Formula  Space group  Theory  Result
La3Mg  C2/m  r²SCAN  interband ε2 (3 eV) 7.1; interband ε2 (5 eV) 3.3
K1 Se6 Zr2  Immm, no. 71  r²SCAN+rVV10  interband ε2 (3 eV) 4.1; interband ε2 (5 eV) 8.8
Ag2 Ca2 In1  P4/mbm, no. 127  r²SCAN  interband ε2 (0.5 eV) 79; interband ε2 (0.75 eV) 42; interband ε2 (1 eV) 23; interband ε2 (1.25 eV) 22; interband ε2 (1.5 eV) 14; interband ε2 (2 eV) 11
Pd1 Rh2 V1  P4/mmm, no. 123  r²SCAN  interband ε2 (3 eV) 22; interband ε2 (5 eV) 5.6
Ge4 La2 Ni1 Pd1  Amm2, no. 38  r²SCAN  interband ε2 (0.5 eV) 44; interband ε2 (0.75 eV) 32; interband ε2 (1 eV) 22; interband ε2 (1.25 eV) 19; interband ε2 (1.5 eV) 19; interband ε2 (2 eV) 15
Mo2RuAl  Immm  r²SCAN  interband ε2 (0.5 eV) 23; interband ε2 (0.75 eV) 25; interband ε2 (1 eV) 22; interband ε2 (1.25 eV) 19; interband ε2 (1.5 eV) 23; interband ε2 (2 eV) 26
Co1 Ga1 Sc2  Fm3̄m, no. 225  r²SCAN  interband ε2 (3 eV) 14; interband ε2 (5 eV) 8.8
Ba1 Bi1 Sc1  I4/mmm, no. 139  r²SCAN+rVV10  interband ε2 (0.5 eV) 18; interband ε2 (0.75 eV) 14; interband ε2 (1 eV) 9.6; interband ε2 (1.25 eV) 8.0; interband ε2 (1.5 eV) 6.9; interband ε2 (2 eV) 9.6
Al1 Ga2 Zr2  Fdd2, no. 43  r²SCAN  interband ε2 (0.5 eV) 45; interband ε2 (0.75 eV) 31; interband ε2 (1 eV) 24; interband ε2 (1.25 eV) 24; interband ε2 (1.5 eV) 24; interband ε2 (2 eV) 20
Y2NiAuGa4  Amm2  r²SCAN  interband ε2 (0.5 eV) 27; interband ε2 (0.75 eV) 27; interband ε2 (1 eV) 21; interband ε2 (1.25 eV) 36; interband ε2 (1.5 eV) 32; interband ε2 (2 eV) 22
Mo1 W1  Cmmm, no. 65  r²SCAN  interband ε2 (0.5 eV) 19; interband ε2 (0.75 eV) 24; interband ε2 (1 eV) 20; interband ε2 (1.25 eV) 17; interband ε2 (1.5 eV) 20; interband ε2 (2 eV) 29
Au4 Ba3 Ca1  P4/mmm, no. 123  r²SCAN  interband ε2 (3 eV) 7.6; interband ε2 (5 eV) 5.5
In2 Ti1 Zr1  P4/mmm, no. 123  r²SCAN  interband ε2 (0.5 eV) 47; interband ε2 (0.75 eV) 38; interband ε2 (1 eV) 30; interband ε2 (1.25 eV) 28; interband ε2 (1.5 eV) 22; interband ε2 (2 eV) 16
Rh2 Sn1 Zr1  Pmmn, no. 59  r²SCAN  interband ε2 (0.5 eV) 37; interband ε2 (0.75 eV) 26; interband ε2 (1 eV) 20; interband ε2 (1.25 eV) 15; interband ε2 (1.5 eV) 15; interband ε2 (2 eV) 20
MgRhIrZn  F-43m  r²SCAN  interband ε2 (0.5 eV) 45; interband ε2 (0.75 eV) 22; interband ε2 (1 eV) 12; interband ε2 (1.25 eV) 11; interband ε2 (1.5 eV) 6.6; interband ε2 (2 eV) 8.6
Au1 Pt2 Sc1  I4̄m2, no. 119  r²SCAN  interband ε2 (0.5 eV) 29; interband ε2 (0.75 eV) 29; interband ε2 (1 eV) 22; interband ε2 (1.25 eV) 17; interband ε2 (1.5 eV) 16; interband ε2 (2 eV) 19
B1 P2 Ti6  P6̄2m, no. 189  r²SCAN  interband ε2 (3 eV) 16; interband ε2 (5 eV) 9.4
Co1 Ga2 Nb6  P6̄2m, no. 189  r²SCAN  interband ε2 (0.5 eV) 58; interband ε2 (0.75 eV) 67; interband ε2 (1 eV) 41; interband ε2 (1.25 eV) 41; interband ε2 (1.5 eV) 35; interband ε2 (2 eV) 27
In4 Pt1 Rh1  P4/mmm, no. 123  r²SCAN  interband ε2 (3 eV) 13; interband ε2 (5 eV) 4.8
Co1 Ni5 Pt2  I4/mmm, no. 139  r²SCAN  interband ε2 (0.5 eV) 85; interband ε2 (0.75 eV) 43; interband ε2 (1 eV) 38; interband ε2 (1.25 eV) 39; interband ε2 (1.5 eV) 34; interband ε2 (2 eV) 20
Nb2PtSe2S4  C2/m  r²SCAN+rVV10  interband ε2 (0.5 eV) 8.2; interband ε2 (0.75 eV) 6.2; interband ε2 (1 eV) 3.8; interband ε2 (1.25 eV) 3.2; interband ε2 (1.5 eV) 4.8; interband ε2 (2 eV) 7.0
Zr4AuZnC2  P-6m2  r²SCAN  interband ε2 (3 eV) 15; interband ε2 (5 eV) 7.6
BaAg4Al6  P-6m2  r²SCAN  interband ε2 (3 eV) 16; interband ε2 (5 eV) 3.3
Nb1 Se4 Ta1  P6̄m2, no. 187  r²SCAN+rVV10  interband ε2 (3 eV) 7.9; interband ε2 (5 eV) 11
La3Zn2Sn  P-3m1  r²SCAN  interband ε2 (0.5 eV) 41; interband ε2 (0.75 eV) 43; interband ε2 (1 eV) 40; interband ε2 (1.25 eV) 33; interband ε2 (1.5 eV) 26; interband ε2 (2 eV) 20
Ga2 Mg1 Pd5  I4/mmm, no. 139  r²SCAN  interband ε2 (3 eV) 11; interband ε2 (5 eV) 6.1
Al1 In1 Y1  P6̄m2, no. 187  r²SCAN  interband ε2 (3 eV) 16; interband ε2 (5 eV) 6.3
Sr2NiPt3Ga4  P-4m2  r²SCAN  interband ε2 (0.5 eV) 85; interband ε2 (0.75 eV) 60; interband ε2 (1 eV) 36; interband ε2 (1.25 eV) 26; interband ε2 (1.5 eV) 21; interband ε2 (2 eV) 15
Ca1 Rh3 Si1 Sn1  P6̄m2, no. 187  r²SCAN  interband ε2 (3 eV) 7.2; interband ε2 (5 eV) 6.2
Bi4 Sn1 Sr2  I4/mmm, no. 139  r²SCAN+rVV10  interband ε2 (3 eV) 3.7; interband ε2 (5 eV) 5.2
As1 Au7 Ba2  P4̄m2, no. 115  r²SCAN  interband ε2 (3 eV) 8.6; interband ε2 (5 eV) 5.1
ScMg2Au3  P4/mmm  r²SCAN  interband ε2 (3 eV) 9.0; interband ε2 (5 eV) 3.7